formula & space group & system & theory & result \\
\hline
ZrOS & No. 115 & at 15 GPa & GGA-PBEsol & calculated band gap 1.9 eV \\
PtIn & No. 12 & - & r²SCAN & density 13.65 g/cm³; cohesive energy 4.61 eV/atom; states at Fermi level 0.33 per eV per atom \\